When wurtzite GaN in P63mc is calculated with PBEsol, the volume of the conventional unit cell is 45.49 Å³, the number of atoms in the cell is 4 and the volume per atom is 11.37 Å³.

When HSbS2 in C2/m is calculated with MACE-MPA-0+D3(BJ) (machine-learned potential), the volume of the unit cell is 344.7 Å³ and the number of atoms in the cell is 16.